crystal; space group; system; functional; remark; result; experiment
BaPd₃Sn; Imma; -; r²SCAN; -; "energy above hull 35 meV/atom; cohesive energy 4.15 eV/atom; states at Fermi level 0.43 per eV per atom; unenhanced Sommerfeld coefficient 5.10 mJ/(mol K²); density 7.94 g/cm³; formation energy with spin-orbit coupling -0.627 eV/atom"; -
Ca3CuGe2; Pnma; -; r²SCAN; -; "energy above hull 35 meV/atom; cohesive energy 3.57 eV/atom; states at Fermi level 0.61 per eV per atom; unenhanced Sommerfeld coefficient 8.58 mJ/(mol K²); density 3.69 g/cm³"; -
SmNbO₄; C2/c; -; r²SCAN; -; "vibrational entropy (50 K) 7.8 J/(mol K); vibrational entropy (100 K) 30.6 J/(mol K); vibrational entropy (200 K) 79.8 J/(mol K); vibrational entropy (298 K) 121.2 J/(mol K); vibrational entropy (600 K) 210.6 J/(mol K); vibrational entropy (1000 K) 283.2 J/(mol K)"; -
CoFe; C2/m; +1.5% biaxial strain in the (001) plane; PBEsol+DMFT; -; electronic heat capacity coefficient γ 16.368 mJ/(mol K²); -
Y₈Ge₅As; I4̄; -; r²SCAN; -; "energy above hull 27 meV/atom; cohesive energy 5.03 eV/atom; states at Fermi level 0.73 per eV per atom; unenhanced Sommerfeld coefficient 24.1 mJ/(mol K²); density 5.56 g/cm³"; -
Hf4ZrZn5; P4/mmm; -; r²SCAN; -; "energy above hull 18 meV/atom; cohesive energy 4.10 eV/atom; states at Fermi level 0.21 per eV per atom; unenhanced Sommerfeld coefficient 4.9 mJ/(mol K²); density 10.58 g/cm³; formation energy with spin-orbit coupling -0.255 eV/atom"; -
Hf2Cu2Ga3; Cmcm; -; r²SCAN; -; "energy above hull 21 meV/atom; cohesive energy 4.56 eV/atom; states at Fermi level 0.22 per eV per atom; unenhanced Sommerfeld coefficient 3.64 mJ/(mol K²); density 10.31 g/cm³; formation energy with spin-orbit coupling -0.410 eV/atom"; -
Y₄Co₃Ge₈; Pmm2; -; r²SCAN; -; "energy above hull 12 meV/atom; cohesive energy 4.74 eV/atom; states at Fermi level 0.48 per eV per atom; unenhanced Sommerfeld coefficient 16.8 mJ/(mol K²); density 6.75 g/cm³"; -
Rb₃AuPo; P6₃/m; -; r²SCAN+rVV10; -; "energy above hull 16 meV/atom; cohesive energy 2.48 eV/atom; states at Fermi level 0.24 per eV per atom; unenhanced Sommerfeld coefficient 2.80 mJ/(mol K²); density 5.11 g/cm³; formation energy with spin-orbit coupling -0.684 eV/atom"; -
Ti₂GaC; R3̄m; -; r²SCAN; -; "energy above hull 33 meV/atom; cohesive energy 5.77 eV/atom; states at Fermi level 0.31 per eV per atom; unenhanced Sommerfeld coefficient 2.96 mJ/(mol K²); density 5.42 g/cm³"; -
alpha-AlF3; R-3c; -; GGA-PBEsol; -; "mean linear thermal expansion coefficient at 300 K 20.12 10⁻⁶/K; thermal expansion coefficient across the c axis at 300 K 28.84 10⁻⁶/K; thermal expansion coefficient along the c axis at 300 K 2.671 10⁻⁶/K; mean Grüneisen parameter at 300 K 0.702; heat capacity at constant pressure at 300 K 75.88 J/(mol K); entropy at 298.15 K 68.60 J/(mol K)"; heat capacity = 75.1 J/(mol K) (298 K), standard entropy = 15.89 cal/(mol K) (α, 298 K)
CrN; Pmmn; -; r²SCAN; -; "energy above hull 284 meV/atom; cohesive energy 4.72 eV/atom; states at Fermi level 0.39 per eV per atom; unenhanced Sommerfeld coefficient 1.82 mJ/(mol K²); density 4.88 g/cm³"; "CrN (NaCl type, Fm-3m): cohesive energy = 5.14 eV per atom; CrN (fcc, Fm-3m): density = 6.12 g/cm³"
Co2Pt2Ni7; C2/m; -; PBEsol+DMFT; -; electronic heat capacity coefficient γ 195.5 mJ/(mol K²); -
EuAlSn; P6₃/mmc; -; r²SCAN; -; "energy above hull 0.0 meV/atom; cohesive energy 3.59 eV/atom; states at Fermi level 0.20 per eV per atom; unenhanced Sommerfeld coefficient 1.41 mJ/(mol K²); density 6.15 g/cm³; formation energy with spin-orbit coupling -0.584 eV/atom"; -
PtCu₃; I4/mmm; -; GGA-PBEsol; -; "lowest optical phonon at the zone centre (negative if imaginary) 94.43 cm⁻¹; mean linear thermal expansion coefficient at 300 K 11.55 10⁻⁶/K; mean Grüneisen parameter at 300 K 2.133; heat capacity at constant pressure at 300 K 97.40 J/(mol K); entropy at 298.15 K 134.80 J/(mol K)"; -
EuCdB₅O₁₀; P2₁/c; -; r²SCAN; -; "isochoric heat capacity (50 K) 32 J/(mol K); isochoric heat capacity (100 K) 83 J/(mol K); isochoric heat capacity (200 K) 168 J/(mol K); isochoric heat capacity (298 K) 236 J/(mol K); isochoric heat capacity (600 K) 345 J/(mol K); isochoric heat capacity (1000 K) 391 J/(mol K)"; -
SrPdPtSi₂; I4̄m2; -; r²SCAN; -; "energy above hull 29 meV/atom; cohesive energy 5.04 eV/atom; states at Fermi level 0.51 per eV per atom; unenhanced Sommerfeld coefficient 5.95 mJ/(mol K²); density 7.99 g/cm³; formation energy with spin-orbit coupling -0.844 eV/atom"; -
Sr₃Ce₂UN₆; C2/m; -; r²SCAN; -; "energy above hull 0.0 meV/atom; cohesive energy 5.41 eV/atom; states at Fermi level 0.66 per eV per atom; unenhanced Sommerfeld coefficient 18.5 mJ/(mol K²); density 7.03 g/cm³; formation energy with spin-orbit coupling -1.467 eV/atom"; -
(Al₂O₃)₀.₅₉(La₂O₃)₀.₄₁ glass; -; -; r²SCAN+rVV10; a learned potential made the glass; "vibrational entropy at 300 K 2.27 k_B per atom; zero-point energy 74.3 meV/atom"; -
TaFeCoZn; F4̄3m; -; r²SCAN; -; "energy above hull 102 meV/atom; cohesive energy 4.79 eV/atom; states at Fermi level 0.43 per eV per atom; unenhanced Sommerfeld coefficient 4.04 mJ/(mol K²); density 11.47 g/cm³; formation energy with spin-orbit coupling -0.086 eV/atom"; -
TiPt₂Zn₂Ga; Pmc2₁; -; r²SCAN; -; "energy above hull 82 meV/atom; cohesive energy 4.27 eV/atom; states at Fermi level 0.30 per eV per atom; unenhanced Sommerfeld coefficient 4.32 mJ/(mol K²); density 11.51 g/cm³; formation energy with spin-orbit coupling -0.618 eV/atom"; -
CoPdNi₄; C2/m; -3% uniaxial strain along [100]; PBEsol+DMFT; -; electronic heat capacity coefficient γ 160.74 mJ/(mol K²); -
AcCd; Pm-3m; -; r²SCAN; -; "energy above hull 0.0 meV/atom; cohesive energy 2.64 eV/atom; states at Fermi level 1.06 per eV per atom; unenhanced Sommerfeld coefficient 5.00 mJ/(mol K²); density 8.33 g/cm³; formation energy with spin-orbit coupling -0.336 eV/atom"; -
BaZn2GeSi; I4mm; -; r²SCAN; -; "energy above hull 2 meV/atom; cohesive energy 3.10 eV/atom; states at Fermi level 0.16 per eV per atom; unenhanced Sommerfeld coefficient 1.90 mJ/(mol K²); density 5.84 g/cm³"; -
NdPaO₄; Fd3̄m; -; first-order quasi-harmonic phonons in HSE06 (with r²SCAN's k-mesh correction); -; "mean linear thermal expansion at 300 K by HSE06 9.8 10⁻⁶/K; mean linear thermal expansion from 300 to 1000 K by HSE06 10.9 10⁻⁶/K; mean Grüneisen parameter at 300 K by HSE06 2.37; thermal pressure coefficient at 300 K by HSE06 5.80 MPa/K; Reuss bulk modulus at 300 K by HSE06 193.8 GPa; heat capacity at constant pressure at 300 K by HSE06 123.6 J/(mol K)"; -
ZrTi2AgN; P4/mmm; +1% uniaxial strain along [110]; PBEsol+DMFT; -; electronic heat capacity coefficient γ 15.085 mJ/(mol K²); -
SrCaCuAl; R3m; -; r²SCAN+rVV10; -; "energy above hull 80 meV/atom; cohesive energy 3.14 eV/atom; states at Fermi level 0.74 per eV per atom; unenhanced Sommerfeld coefficient 6.96 mJ/(mol K²); density 2.91 g/cm³"; -
BiFeSbO₆; P312; -; r²SCAN+U; -; "energy above hull 62 meV/atom; states at Fermi level 0.14 per eV per atom; unenhanced Sommerfeld coefficient 2.97 mJ/(mol K²); density 7.10 g/cm³; formation energy with spin-orbit coupling -1.424 eV/atom"; -
Ni4Ir2In2C; P4/mmm; -; r²SCAN; -; "energy above hull 25 meV/atom; cohesive energy 5.11 eV/atom; states at Fermi level 0.36 per eV per atom; unenhanced Sommerfeld coefficient 7.74 mJ/(mol K²); density 12.37 g/cm³; formation energy with spin-orbit coupling -0.078 eV/atom"; -
NiRh; C2/m; -; r²SCAN; -; "energy above hull 33 meV/atom; cohesive energy 5.01 eV/atom; states at Fermi level 1.21 per eV per atom; unenhanced Sommerfeld coefficient 5.70 mJ/(mol K²); density 10.81 g/cm³"; -
Ni2Pd5Au2; P-1; -; r²SCAN; -; "energy above hull 51 meV/atom; cohesive energy 4.08 eV/atom; states at Fermi level 0.65 per eV per atom; unenhanced Sommerfeld coefficient 13.77 mJ/(mol K²); density 13.04 g/cm³; formation energy with spin-orbit coupling -0.014 eV/atom"; -
Zr₄NbN₄; I4/m; -; PBEsol+DMFT; -; electronic heat capacity coefficient γ 8.127 mJ/(mol K²); -